Computed values

1. polar orthorhombic zirconium(IV) oxide, Co(Zr): r2SCAN with HSE06 band edges (2+/+) thermodynamic transition level above the valence band edge 0.89 eV, (2+/+) thermodynamic transition level below the conduction band edge 4.61 eV, (+/0) thermodynamic transition level above the valence band edge 1.19 eV, (+/0) thermodynamic transition level below the conduction band edge 4.30 eV
2. wurtzite aluminium nitride (P6_3mc, hexagonal), (Si(Al)–Sc(Al)) defect complex: PBE0 (+/0) thermodynamic transition level above the valence band edge 5.50 eV, (0/−) thermodynamic transition level above the valence band edge 5.70 eV
3. a-O66.67Ge33.33, Mo(Ge), site-averaged: r2SCAN meta-GGA (remark: the same calculation in HSE06 failed its lab check; a learned potential made the glass) (2+/+) thermodynamic transition level above the valence band edge 1.35 eV, (+/0) thermodynamic transition level above the valence band edge 2.87 eV, (0/−) thermodynamic transition level above the valence band edge 3.93 eV
4. HfZrO4 (Pc), Al on Zr's site next to Si on Hf's site, an ordered alloy: PBE0 (remark: some electrons of Al_Zr–Si_Hf(-2) may be the host's own) (−/2−) thermodynamic transition level above the valence band edge 5.56 eV
5. Zn3BeS4 (I-42m, tetragonal), Va(S): HSE06 hybrid DFT (2+/0) thermodynamic transition level above the valence band edge 1.57 eV, (2+/0) thermodynamic transition level below the conduction band edge 2.43 eV, (0/2−) thermodynamic transition level above the valence band edge 3.47 eV, (0/2−) thermodynamic transition level below the conduction band edge 0.53 eV
6. SrGa2As2 (P2/m, monoclinic), Se(As), Wyck. 2n, x/a = 0.26, y/b = 0.5, z/c = 0.53: DD-RSH-CAM (+/0) thermodynamic transition level above the valence band edge 0.88 eV, (+/0) thermodynamic transition level below the conduction band edge 0.00 eV
7. Sr4Ta2O9 (P6_3/m, hexagonal), Ta(Sr), on the 2b lattice site at 0, 0, 0: HSE06 hybrid DFT (remark: further charges may be stable; From another starting structure this defect rearranged the whole cell, so a lower form exists, its energies are upper limits, and its levels may be wrong) (3+/2+) thermodynamic transition level above the valence band edge 4.17 eV, (3+/2+) thermodynamic transition level below the conduction band edge 1.72 eV, (2+/+) thermodynamic transition level above the valence band edge 4.54 eV, (2+/+) thermodynamic transition level below the conduction band edge 1.35 eV, (+/−) thermodynamic transition level above the valence band edge 4.99 eV, (+/−) thermodynamic transition level below the conduction band edge 0.90 eV
8. Mg3ZrTi2N6 (C2/m, monoclinic), Va(N), 8j site at (0.25, 0.17, 0.27): HSE06 hybrid DFT (remark: further charges may be stable; By its imaginary polar vibration the perfect crystal would distort at 0 K, and these numbers are for the undistorted form) (3+/2+) thermodynamic transition level above the valence band edge 1.00 eV, (3+/2+) thermodynamic transition level below the conduction band edge 0.51 eV, (2+/+) thermodynamic transition level above the valence band edge 1.43 eV, (2+/+) thermodynamic transition level below the conduction band edge 0.08 eV, (+/0) thermodynamic transition level above the valence band edge 1.51 eV, (+/0) thermodynamic transition level below the conduction band edge 0.00 eV
9. HgZnTe2 (P-4m2, tetragonal), Li(Zn): DD-RSH-CAM (0/−) thermodynamic transition level above the valence band edge 0.02 eV, (0/−) thermodynamic transition level below the conduction band edge 1.24 eV
10. YWB4 (Pbam, orthorhombic), Si(B), 4h position, fractional coordinates 0.21, 0.81, 0.5: HSE06 hybrid DFT (+/0) thermodynamic transition level above the valence band edge 0.42 eV, (+/0) thermodynamic transition level below the conduction band edge 0.00 eV
11. Sr5CaAl2O8F2 (Fmm2, orthorhombic), H(i): r2SCAN with HSE06 band edges (+/−) thermodynamic transition level above the valence band edge 4.08 eV, (+/−) thermodynamic transition level below the conduction band edge 1.91 eV
12. Ba3TiS5 (I4/mcm, tetragonal), Va(Ti): r2SCAN+rVV10 with HSE06 band edges (remark: further charges may be stable) (2+/0) thermodynamic transition level above the valence band edge 0.74 eV, (2+/0) thermodynamic transition level below the conduction band edge 1.47 eV, (0/2−) thermodynamic transition level above the valence band edge 1.24 eV, (0/2−) thermodynamic transition level below the conduction band edge 0.97 eV, (2−/4−) thermodynamic transition level above the valence band edge 1.66 eV, (2−/4−) thermodynamic transition level below the conduction band edge 0.54 eV
13. ottemannite ditin trisulfide, Br(S), on the 4c site with fractional coordinates (0.28, 0.25, 0.71): HSE06 hybrid DFT (remark: further charges may be stable) (+/−) thermodynamic transition level above the valence band edge 1.00 eV, (+/−) thermodynamic transition level below the conduction band edge 0.33 eV
14. BaCaGa4O8 (Imm2), Mg on Ga's site: HSE06 hybrid DFT (0/−) thermodynamic transition level above the valence band edge 1.22 eV, (0/−) thermodynamic transition level below the conduction band edge 3.70 eV
15. CdSO4·H2O (P2_1/c, monoclinic), In(Cd): HSE06 hybrid DFT (+/−) thermodynamic transition level above the valence band edge 4.29 eV, (+/−) thermodynamic transition level below the conduction band edge 1.34 eV
16. LaZn3As3 (Pnma, orthorhombic), La(i): HSE06 hybrid DFT (remark: further charges may be stable) (3+/2+) thermodynamic transition level above the valence band edge 0.39 eV, (3+/2+) thermodynamic transition level below the conduction band edge 0.05 eV, (2+/+) thermodynamic transition level above the valence band edge 0.42 eV, (2+/+) thermodynamic transition level below the conduction band edge 0.02 eV, (+/0) thermodynamic transition level above the valence band edge 0.44 eV, (+/0) thermodynamic transition level below the conduction band edge 0.00 eV
17. AgIn5S8 (F-43m), S vacancy, site 16e at 0.87 0.87 0.87: DD-RSH-CAM (remark: further charges may be stable) (2+/+) thermodynamic transition level above the valence band edge 1.24 eV, (2+/+) thermodynamic transition level below the conduction band edge 0.05 eV, (+/0) thermodynamic transition level above the valence band edge 1.27 eV, (+/0) thermodynamic transition level below the conduction band edge 0.01 eV
18. strontium pentafluoroaluminate (P2_1/c, monoclinic), Va(F), Wyck. 4e, frac. coords [0.22, 0.61, 0.85]: HSE06 hybrid DFT (+/0) thermodynamic transition level above the valence band edge 7.81 eV, (+/0) thermodynamic transition level below the conduction band edge 2.01 eV, (0/−) thermodynamic transition level above the valence band edge 8.16 eV, (0/−) thermodynamic transition level below the conduction band edge 1.66 eV
19. Ga4SiO8 (C2/m), Mg on Ga's site, site 4i at 0.24 0 0.64: DD-RSH-CAM (remark: further charges may be stable) (0/−) thermodynamic transition level above the valence band edge 2.14 eV, (0/−) thermodynamic transition level below the conduction band edge 4.19 eV
20. α-dibismuth trimolybdenum dodecaoxide, Mo(i): r2SCAN with HSE06 band edges (remark: further charges may be stable) (2+/+) thermodynamic transition level above the valence band edge 2.97 eV, (2+/+) thermodynamic transition level below the conduction band edge 0.71 eV, (+/0) thermodynamic transition level above the valence band edge 3.31 eV, (+/0) thermodynamic transition level below the conduction band edge 0.37 eV
21. Ba3Ca2Si2N6 (C2/c, monoclinic), N(Si): HSE06 hybrid DFT (+/−) thermodynamic transition level above the valence band edge 1.53 eV, (+/−) thermodynamic transition level below the conduction band edge 1.10 eV, (−/2−) thermodynamic transition level above the valence band edge 2.57 eV, (−/2−) thermodynamic transition level below the conduction band edge 0.06 eV
22. Ba6Sc2Al4O15 (P2/c), N on O's site, site 2e at 0 0.72 0.25: r2SCAN with HSE06 band edges (remark: further charges may be stable) (3+/2+) thermodynamic transition level above the valence band edge 0.92 eV, (3+/2+) thermodynamic transition level below the conduction band edge 4.45 eV, (2+/0) thermodynamic transition level above the valence band edge 1.88 eV, (2+/0) thermodynamic transition level below the conduction band edge 3.50 eV, (0/−) thermodynamic transition level above the valence band edge 2.26 eV, (0/−) thermodynamic transition level below the conduction band edge 3.11 eV
23. monoclinic lanthanum orthotantalate (P2_1/c, monoclinic), La(Ta): DD-RSH-CAM (remark: further charges may be stable) (0/2−) thermodynamic transition level above the valence band edge 2.23 eV, (0/2−) thermodynamic transition level below the conduction band edge 3.95 eV
24. Y3CuGeS7 (P6_3, hexagonal), N(S), Wyckoff site 2b, x = 1/3, y = 2/3, z = 0.79: DD-RSH-CAM (remark: further charges may be stable) (0/−) thermodynamic transition level above the valence band edge 1.37 eV, (0/−) thermodynamic transition level below the conduction band edge 1.90 eV